DFT results

Formula; Symmetry; Theory; Electronic heat capacity coefficient γ [mJ/(mol K²)]
titanium gallium nitride Ti2GaN; P6_3/mmc, no. 194; PBEsol+DMFT; 4.744
Hf-Ti-Cu compound HfTiCu; P4/nmm, no. 129; PBEsol+DMFT; 3.888